Computed values

At the r2SCAN level, Ba2PdAgAl6 (R-3m) shows an ωp of 3.14 eV, a square root of the mean-square Fermi velocity of 6.43 ×10⁵ m/s, a resistivity–mean free path product (ρλ) of 33.5 ×10⁻¹⁶ Ω m², a minimum plasma energy ħω_p of 3.03 eV, a ħω_p (max) of 3.34 eV and a best-axis ρλ of 31.2 ×10⁻¹⁶ Ω m².

According to r2SCAN, Ba2Ga3Al4Sn (P-4m2) has an ωp of 4.30 eV, a square root of the mean-square Fermi velocity of 8.70 ×10⁵ m/s, a resistivity–mean free path product (ρλ) of 25.9 ×10⁻¹⁶ Ω m², a minimum plasma energy ħω_p of 1.72 eV, a ħω_p (max) of 5.13 eV and a best-axis ρλ of 18.8 ×10⁻¹⁶ Ω m².

According to r2SCAN, MgPt4ZnGa2 (R-3m) has an ωp of 6.89 eV, a square root of the mean-square Fermi velocity of 8.08 ×10⁵ m/s, a resistivity–mean free path product (ρλ) of 8.94 ×10⁻¹⁶ Ω m², a minimum plasma energy ħω_p of 5.82 eV, a ħω_p (max) of 7.36 eV and a best-axis ρλ of 8.05 ×10⁻¹⁶ Ω m².

According to r2SCAN, RhZn2Ga (P6_3/mmc) has an ωp of 6.01 eV, a square root of the mean-square Fermi velocity of 6.89 ×10⁵ m/s, a resistivity–mean free path product (ρλ) of 10.3 ×10⁻¹⁶ Ω m², a minimum plasma energy ħω_p of 4.69 eV, a ħω_p (max) of 6.57 eV and a best-axis ρλ of 8.97 ×10⁻¹⁶ Ω m².

At the r2SCAN level, CoPtZn2 (P4/mmm) shows an ωp of 5.07 eV, a square root of the mean-square Fermi velocity of 6.74 ×10⁵ m/s, a resistivity–mean free path product (ρλ) of 14.6 ×10⁻¹⁶ Ω m², a minimum plasma energy ħω_p of 4.75 eV, a ħω_p (max) of 5.66 eV and a best-axis ρλ of 11.3 ×10⁻¹⁶ Ω m².

At the r2SCAN level, HfCo4Ag (F-43m) shows an ωp of 4.08 eV, a square root of the mean-square Fermi velocity of 2.83 ×10⁵ m/s, a resistivity–mean free path product (ρλ) of 10.0 ×10⁻¹⁶ Ω m² and a current spin polarization of 38 %.

According to r2SCAN, MgTi4SnC2 (P-6m2) has an ωp of 3.32 eV, a square root of the mean-square Fermi velocity of 4.29 ×10⁵ m/s, a resistivity–mean free path product (ρλ) of 19.8 ×10⁻¹⁶ Ω m², a minimum plasma energy ħω_p of 1.41 eV, a ħω_p (max) of 3.94 eV and a best-axis ρλ of 14.2 ×10⁻¹⁶ Ω m².

According to r²SCAN+rVV10, CdSnBi2 (Fm-3m) has an ωp of 7.74 eV, a square root of the mean-square Fermi velocity of 11.5 ×10⁵ m/s and a resistivity–mean free path product (ρλ) of 9.84 ×10⁻¹⁶ Ω m².

According to r2SCAN, Hf2NiCu3In2 (P3m1) has an ωp of 3.30 eV, a square root of the mean-square Fermi velocity of 4.47 ×10⁵ m/s, a resistivity–mean free path product (ρλ) of 21.6 ×10⁻¹⁶ Ω m², a minimum plasma energy ħω_p of 2.39 eV, a ħω_p (max) of 3.67 eV and a best-axis ρλ of 18.1 ×10⁻¹⁶ Ω m².

At the r2SCAN level, Fe5Co (P2/m) shows an ωp of 6.10 eV, a square root of the mean-square Fermi velocity of 5.29 ×10⁵ m/s, a resistivity–mean free path product (ρλ) of 9.40 ×10⁻¹⁶ Ω m², a minimum plasma energy ħω_p of 5.87 eV, a ħω_p (max) of 6.25 eV and a best-axis ρλ of 9.04 ×10⁻¹⁶ Ω m².

According to r2SCAN, MnPd3In (C2/c) has an ωp of 4.28 eV, a square root of the mean-square Fermi velocity of 5.74 ×10⁵ m/s, a resistivity–mean free path product (ρλ) of 16.4 ×10⁻¹⁶ Ω m², a minimum plasma energy ħω_p of 3.72 eV, a ħω_p (max) of 4.57 eV and a best-axis ρλ of 14.5 ×10⁻¹⁶ Ω m².

According to r2SCAN, SrCoZn11 (C2/m) has an ωp of 3.74 eV, a square root of the mean-square Fermi velocity of 5.19 ×10⁵ m/s, a resistivity–mean free path product (ρλ) of 20.4 ×10⁻¹⁶ Ω m², a minimum plasma energy ħω_p of 2.47 eV, a ħω_p (max) of 4.41 eV and a best-axis ρλ of 14.7 ×10⁻¹⁶ Ω m².

According to r2SCAN, Sr2Ca3Sn4 (P2_1/c) has an ωp of 1.38 eV, a square root of the mean-square Fermi velocity of 1.71 ×10⁵ m/s, a resistivity–mean free path product (ρλ) of 49.9 ×10⁻¹⁶ Ω m², a minimum plasma energy ħω_p of 1.02 eV, a ħω_p (max) of 1.53 eV and a best-axis ρλ of 41.9 ×10⁻¹⁶ Ω m².

According to r2SCAN, Hf3Ir2Zn (P4/mmm) has an ωp of 4.86 eV, a square root of the mean-square Fermi velocity of 5.30 ×10⁵ m/s, a resistivity–mean free path product (ρλ) of 11.6 ×10⁻¹⁶ Ω m², a minimum plasma energy ħω_p of 3.04 eV, a ħω_p (max) of 5.55 eV and a best-axis ρλ of 9.09 ×10⁻¹⁶ Ω m².

According to r2SCAN, La2ZnIn2 (C2/m) has an ωp of 2.14 eV, a square root of the mean-square Fermi velocity of 3.19 ×10⁵ m/s, a resistivity–mean free path product (ρλ) of 37.6 ×10⁻¹⁶ Ω m², a minimum plasma energy ħω_p of 1.94 eV, a ħω_p (max) of 2.29 eV and a best-axis ρλ of 34.5 ×10⁻¹⁶ Ω m².

At the r2SCAN level, HfZrSi2 (Amm2) shows an ωp of 3.72 eV, a square root of the mean-square Fermi velocity of 6.40 ×10⁵ m/s, a resistivity–mean free path product (ρλ) of 23.8 ×10⁻¹⁶ Ω m², a minimum plasma energy ħω_p of 3.46 eV, a ħω_p (max) of 4.01 eV and a best-axis ρλ of 22.1 ×10⁻¹⁶ Ω m².

At the r2SCAN level, Ti3Cu2Au (P4mm) shows an ωp of 2.55 eV, a square root of the mean-square Fermi velocity of 2.25 ×10⁵ m/s, a resistivity–mean free path product (ρλ) of 18.5 ×10⁻¹⁶ Ω m², a minimum plasma energy ħω_p of 1.37 eV, a ħω_p (max) of 2.97 eV and a best-axis ρλ of 14.2 ×10⁻¹⁶ Ω m².

At the r2SCAN level, Ce2CoGe (P2_1/m) shows an ωp of 1.76 eV, a square root of the mean-square Fermi velocity of 1.58 ×10⁵ m/s, a resistivity–mean free path product (ρλ) of 27.9 ×10⁻¹⁶ Ω m², a minimum plasma energy ħω_p of 1.60 eV, a ħω_p (max) of 1.88 eV and a best-axis ρλ of 23.7 ×10⁻¹⁶ Ω m².

According to r2SCAN, Hf6Pd7Ga16 (Fm-3m) has an ωp of 2.51 eV, a square root of the mean-square Fermi velocity of 5.29 ×10⁵ m/s and a resistivity–mean free path product (ρλ) of 43.8 ×10⁻¹⁶ Ω m².

At the r2SCAN level, FePd3Zn2 (P4/mmm) shows an ωp of 4.94 eV, a square root of the mean-square Fermi velocity of 5.65 ×10⁵ m/s and a resistivity–mean free path product (ρλ) of 13.0 ×10⁻¹⁶ Ω m².

According to r2SCAN, Sr3Co2Ga3 (C2/m) has an ωp of 2.90 eV, a square root of the mean-square Fermi velocity of 3.58 ×10⁵ m/s, a resistivity–mean free path product (ρλ) of 23.6 ×10⁻¹⁶ Ω m², a minimum plasma energy ħω_p of 1.97 eV, a ħω_p (max) of 3.98 eV and a best-axis ρλ of 14.6 ×10⁻¹⁶ Ω m².

According to r2SCAN, LaPd2As2 (I4/mmm) has an ωp of 4.11 eV, a square root of the mean-square Fermi velocity of 6.38 ×10⁵ m/s, a resistivity–mean free path product (ρλ) of 19.1 ×10⁻¹⁶ Ω m², a minimum plasma energy ħω_p of 3.87 eV, a ħω_p (max) of 4.56 eV and a best-axis ρλ of 15.2 ×10⁻¹⁶ Ω m².

At the r²SCAN+U level, Cu2TaF8 (P-3m1) shows an ωp of 1.33 eV, a square root of the mean-square Fermi velocity of 2.51 ×10⁵ m/s, a resistivity–mean free path product (ρλ) of 69.5 ×10⁻¹⁶ Ω m², a minimum plasma energy ħω_p of 0.27 eV, a ħω_p (max) of 2.28 eV and a best-axis ρλ of 23.8 ×10⁻¹⁶ Ω m².

At the r2SCAN level, Pd2Ag2Zn (I4/mmm) shows an ωp of 6.92 eV, a square root of the mean-square Fermi velocity of 10.9 ×10⁵ m/s, a resistivity–mean free path product (ρλ) of 11.6 ×10⁻¹⁶ Ω m², a minimum plasma energy ħω_p of 6.84 eV, a ħω_p (max) of 7.09 eV and a best-axis ρλ of 11.4 ×10⁻¹⁶ Ω m².

According to r2SCAN, ScZr2Pd3 (P4/mmm) has an ωp of 5.03 eV, a square root of the mean-square Fermi velocity of 4.64 ×10⁵ m/s, a resistivity–mean free path product (ρλ) of 9.68 ×10⁻¹⁶ Ω m², a minimum plasma energy ħω_p of 4.05 eV, a ħω_p (max) of 5.46 eV and a best-axis ρλ of 8.27 ×10⁻¹⁶ Ω m².

At the r²SCAN+rVV10 level, Sr3ZnBi (C2/m) shows an ωp of 1.72 eV, a square root of the mean-square Fermi velocity of 3.78 ×10⁵ m/s, a resistivity–mean free path product (ρλ) of 71.1 ×10⁻¹⁶ Ω m², a minimum plasma energy ħω_p of 0.44 eV, a ħω_p (max) of 2.63 eV and a best-axis ρλ of 34.4 ×10⁻¹⁶ Ω m².

At the r²SCAN+rVV10 level, Mn2TeSe3 (Pm) shows an ωp of 3.00 eV, a square root of the mean-square Fermi velocity of 4.78 ×10⁵ m/s, a resistivity–mean free path product (ρλ) of 27.6 ×10⁻¹⁶ Ω m², a minimum plasma energy ħω_p of 2.85 eV, a ħω_p (max) of 3.12 eV and a best-axis ρλ of 25.7 ×10⁻¹⁶ Ω m².

According to r2SCAN, NbV5W6 (Immm) has an ωp of 6.78 eV, a square root of the mean-square Fermi velocity of 5.55 ×10⁵ m/s, a resistivity–mean free path product (ρλ) of 6.91 ×10⁻¹⁶ Ω m², a minimum plasma energy ħω_p of 6.34 eV, a ħω_p (max) of 7.51 eV and a best-axis ρλ of 5.83 ×10⁻¹⁶ Ω m².

At the r2SCAN level, SrNiIrCu (R3m) shows an ωp of 3.15 eV, a square root of the mean-square Fermi velocity of 4.06 ×10⁵ m/s, a resistivity–mean free path product (ρλ) of 22.4 ×10⁻¹⁶ Ω m², a minimum plasma energy ħω_p of 1.76 eV, a ħω_p (max) of 3.65 eV and a best-axis ρλ of 16.3 ×10⁻¹⁶ Ω m².

According to r2SCAN, InGa5 (Immm) has an ωp of 7.31 eV, a square root of the mean-square Fermi velocity of 11.3 ×10⁵ m/s, a resistivity–mean free path product (ρλ) of 11.1 ×10⁻¹⁶ Ω m², a minimum plasma energy ħω_p of 6.46 eV, a ħω_p (max) of 7.77 eV and a best-axis ρλ of 10.0 ×10⁻¹⁶ Ω m².

According to r2SCAN, SrCaGaAl (Amm2) has an ωp of 3.25 eV, a square root of the mean-square Fermi velocity of 4.48 ×10⁵ m/s, a resistivity–mean free path product (ρλ) of 22.0 ×10⁻¹⁶ Ω m², a minimum plasma energy ħω_p of 2.62 eV, a ħω_p (max) of 3.64 eV and a best-axis ρλ of 17.2 ×10⁻¹⁶ Ω m².

According to r2SCAN, LaAg2As2 (I4/mmm) has an ωp of 4.28 eV, a square root of the mean-square Fermi velocity of 5.93 ×10⁵ m/s, a resistivity–mean free path product (ρλ) of 17.2 ×10⁻¹⁶ Ω m², a minimum plasma energy ħω_p of 3.11 eV, a ħω_p (max) of 5.98 eV and a best-axis ρλ of 9.61 ×10⁻¹⁶ Ω m².